First-principles data

| crystal | symmetry | system | method | remark | result |
|---|---|---|---|---|---|
| SrZrPd6 | P4/mmm | - | r2SCAN | - | states at the Fermi level per eV per atom of its element (Sr 4d) 0.30; states at the Fermi level per eV per atom of its element (Zr 4d) 0.43; states at the Fermi level per eV per atom of its element (Pd 4d) 0.11 |
| MgHfN<sub>2</sub> | Pnma | mobile electrons | r²SCAN + spin-orbit coupling | - | Seebeck coefficient at 300 K (doping 1e+18 per cm³) -492 μV/K; Seebeck coefficient at 300 K (doping 1e+19 per cm³) -297 μV/K; Seebeck coefficient at 300 K (doping 1e+20 per cm³) -122 μV/K; Seebeck coefficient at 300 K (doping 1e+21 per cm³) -32 μV/K |
| LaPu<sub>2</sub>I<sub>6</sub> | C2/m | - | r²SCAN+rVV10 | - | spin polarisation of current -43 % |
| Zr<sub>3</sub>NbC<sub>4</sub> | C2/m | neutral missing C atom, C-rich growth conditions | PBEsol | - | formation energy 0.59 eV |
| Li<sub>2</sub>Mn(CO<sub>3</sub>)(PO<sub>4</sub>) | P2<sub>1</sub>/m | - | r²SCAN+U | - | energy above hull 28 meV/atom; density 2.79 g/cm³ |
| MgZrN<sub>2</sub>(10-12) surface | P3m1 | - | r2SCAN | - | surface energy 1.54 J/m² |
| CsDyS<sub>2</sub> | R-3m | - | r²SCAN+rVV10 | - | mean phonon frequency (Cs) 66 cm-1; mean phonon frequency (Dy) 107 cm-1; mean phonon frequency (S) 220 cm-1 |
| MnFe<sub>2</sub>Co<sub>3</sub>Sn<sub>6</sub> | P2/m | - | r2SCAN | - | volume 18.1 Å³ per atom |
| Hg<sub>4</sub>SiGe<sub>3</sub>Te<sub>4</sub> | P3m1 | - | PBEsol | - | lowest optical phonon at the zone centre (negative if imaginary) 43.91 cm⁻¹ |
| K2PbBe2F8 | R-3m | - | r2SCAN | - | mean Bader charge (K) 0.90 e; mean Bader charge (Pb) 1.66 e; mean Bader charge (Be) 1.78 e; mean Bader charge (F) -0.88 e |
| La3CoGa3Ge2 | P-62m | - | r2SCAN | - | formation energy -0.67 eV per atom |
| MoAl<sub>5</sub> contact to GaN(000-1) | - | - | r²SCAN with HSE06 band edges | this method failed its lab check | electron barrier 0.65 eV; hole barrier 2.50 eV |